DFT results

Within DFT-PBEsol, MgZnGa [P63mc] (wavelength: 300, thickness: 10) is found to have a colour coordinate b* of 2, a chroma of 2, a solar absorptance αs (flat surface) of 21 %, a visible light transmission (VLT) at 10 nm film thickness of 11 %, a photon-energy span of the hyperbolic band of 0.00 eV and a variation of reflectance R with polarisation at 300 nm of 11 points.
trigonal In2MoS2 [P3m1, no. 156] (wavelength: 633, thickness: 10) was studied in r2SCAN+rVV10, where its colour coordinate b* equals -1, its chroma equals 13, its solar absorptance αs (flat surface) equals 29 %, its visible light transmission (VLT) at 10 nm film thickness equals 40 %, its photon-energy span of the hyperbolic band equals 0.32 eV and its variation of reflectance R with polarisation at 633 nm equals 5 points.
orthorhombic YAlSi3 [Imma, no. 74] (wavelength: 300, thickness: 10) was studied in DFT-PBEsol, where its colour coordinate b* equals 2, its chroma equals 2, its solar absorptance αs (flat surface) equals 24 %, its visible light transmission (VLT) at 10 nm film thickness equals 13 %, its photon-energy span of the hyperbolic band equals 0.00 eV and its variation of reflectance R with polarisation at 300 nm equals 9 points.
Within DFT-PBEsol, tetragonal Hf2TaSi2 [P4/mbm, no. 127] (wavelength: 633, thickness: 10) is found to have a colour coordinate b* of 2, a chroma of 2, a solar absorptance αs (flat surface) of 46 %, a visible light transmission (VLT) at 10 nm film thickness of 26 %, a photon-energy span of the hyperbolic band of 0.00 eV and a variation of reflectance R with polarisation at 633 nm of 8 points.
Within DFT-r2SCAN, monoclinic TiTaMo3S10 [Cm, no. 8] (wavelength: 633, thickness: 10) is found to have a colour coordinate b* of -4, a chroma of 5, a solar absorptance αs (flat surface) of 68 %, a visible light transmission (VLT) at 10 nm film thickness of 45 %, a photon-energy span of the hyperbolic band of 0.00 eV and a variation of reflectance R with polarisation at 633 nm of 17 points.
cubic CaScPt2 [Fm-3m, no. 225] (wavelength: 633, thickness: 10) was studied in DFT-PBEsol, where its colour coordinate b* equals 17, its chroma equals 17, its solar absorptance αs (flat surface) equals 34 %, its visible light transmission (VLT) at 10 nm film thickness equals 42 %, its photon-energy span of the hyperbolic band equals 0.00 eV and its variation of reflectance R with polarisation at 633 nm equals 0 points.
Within DFT-PBEsol, cubic CaMgPd2 [Fm-3m, no. 225] (wavelength: 633, thickness: 10) is found to have a colour coordinate b* of 8, a chroma of 9, a solar absorptance αs (flat surface) of 28 %, a visible light transmission (VLT) at 10 nm film thickness of 45 %, a photon-energy span of the hyperbolic band of 0.00 eV and a variation of reflectance R with polarisation at 633 nm of 1 points.
hexagonal Sr2PtSiC6 [P-6m2, no. 187] (wavelength: 633, thickness: 10) was studied in DFT-PBEsol, where its colour coordinate b* equals 32, its chroma equals 32, its solar absorptance αs (flat surface) equals 44 %, its visible light transmission (VLT) at 10 nm film thickness equals 66 %, its photon-energy span of the hyperbolic band equals 0.89 eV and its variation of reflectance R with polarisation at 633 nm equals 46 points.
cubic LaB6 [Pm-3m, no. 221] (wavelength: 1550, thickness: 10) was studied in DFT-r2SCAN, where its colour coordinate b* equals -8, its chroma equals 17, its solar absorptance αs (flat surface) equals 45 %, its visible light transmission (VLT) at 10 nm film thickness equals 66 %, its photon-energy span of the hyperbolic band equals 0.00 eV and its variation of reflectance R with polarisation at 1550 nm equals 0 points.
Within r2SCAN+rVV10, tetragonal Na2SrPdBi4 [P4/nmm, no. 129] (wavelength: 633, thickness: 10) is found to have a colour coordinate b* of 18, a chroma of 19, a solar absorptance αs (flat surface) of 32 %, a VLT of a 10 nm film of 63 % and a photon-energy span of the hyperbolic band of 0.23 eV.
Within DFT-PBEsol, cubic LiPt2 [Fd-3m, no. 227] (wavelength: 633, thickness: 10) is found to have a colour coordinate b* of 3, a chroma of 5, a solar absorptance αs (flat surface) of 29 %, a visible light transmission (VLT) at 10 nm film thickness of 21 %, a photon-energy span of the hyperbolic band of 0.00 eV and a variation of reflectance R with polarisation at 633 nm of 0 points.
Within DFT-PBEsol, orthorhombic CaNiZnSi [Cmcm, no. 63] (wavelength: 633, thickness: 10) is found to have a colour coordinate b* of 16, a chroma of 16, a solar absorptance αs (flat surface) of 33 %, a visible light transmission (VLT) at 10 nm film thickness of 42 %, a photon-energy span of the hyperbolic band of 0.00 eV and a variation of reflectance R with polarisation at 633 nm of 23 points.
orthorhombic AgAlGe [Ama2, no. 40] (wavelength: 633, thickness: 10) was studied in DFT-PBEsol, where its colour coordinate b* equals 0.00, its chroma equals 0.00, its solar absorptance αs (flat surface) equals 18 %, its visible light transmission (VLT) at 10 nm film thickness equals 10 %, its photon-energy span of the hyperbolic band equals 0.00 eV and its variation of reflectance R with polarisation at 633 nm equals 5 points.
Within DFT-PBEsol, Mg2ZnGa2 [Fdd2] (wavelength: 250, thickness: 10) is found to have a colour coordinate b* of 0.00, a chroma of 0.00, a solar absorptance αs (flat surface) of 16 %, a visible light transmission (VLT) at 10 nm film thickness of 14 %, a photon-energy span of the hyperbolic band of 0.00 eV and a variation of reflectance R with polarisation at 250 nm of 11 points.
LiZnAl [Imma] (wavelength: 200, thickness: 10) was studied in DFT-r2SCAN, where its colour coordinate b* equals 0.00, its chroma equals 2, its solar absorptance αs (flat surface) equals 29 %, its visible light transmission (VLT) at 10 nm film thickness equals 10 %, its photon-energy span of the hyperbolic band equals 0.00 eV and its variation of reflectance R with polarisation at 200 nm equals 5 points.
monoclinic AgBr2 [C2/m, no. 12] (wavelength: 633, thickness: 10) was studied in DFT-r2SCAN, where its colour coordinate b* equals 13, its chroma equals 13, its solar absorptance αs (flat surface) equals 60 %, its visible light transmission (VLT) at 10 nm film thickness equals 74 %, its photon-energy span of the hyperbolic band equals 1.36 eV and its variation of reflectance R with polarisation at 633 nm equals 51 points.
Within r2SCAN+rVV10, PtTe [R-3m] (wavelength: 633, thickness: 10) is found to have a colour coordinate b* of 6, a chroma of 7, a solar absorptance αs (flat surface) of 37 %, a visible light transmission (VLT) at 10 nm film thickness of 23 %, a photon-energy span of the hyperbolic band of 0.00 eV and a variation of reflectance R with polarisation at 633 nm of 6 points.
Within DFT-r2SCAN, orthorhombic ScMoC2 [Pmmn, no. 59] (wavelength: 633, thickness: 10) is found to have a colour coordinate b* of -1, a chroma of 2, a solar absorptance αs (flat surface) of 54 %, a visible light transmission (VLT) at 10 nm film thickness of 30 %, a photon-energy span of the hyperbolic band of 0.00 eV and a variation of reflectance R with polarisation at 633 nm of 5 points.
Within DFT-PBEsol, orthorhombic LiCaCd [Pnma, no. 62] (wavelength: 350, thickness: 10) is found to have a colour coordinate b* of 3, a chroma of 3, a solar absorptance αs (flat surface) of 21 %, a visible light transmission (VLT) at 10 nm film thickness of 52 %, a photon-energy span of the hyperbolic band of 0.00 eV and a variation of reflectance R with polarisation at 350 nm of 14 points.
Within DFT-r2SCAN, orthorhombic CsCu2Se2 [Pmm2, no. 25] (wavelength: 633, thickness: 10) is found to have a colour coordinate b* of -2, a chroma of 32, a solar absorptance αs (flat surface) of 60 %, a visible light transmission (VLT) at 10 nm film thickness of 97 %, a photon-energy span of the hyperbolic band of 1.64 eV and a variation of reflectance R with polarisation at 633 nm of 29 points.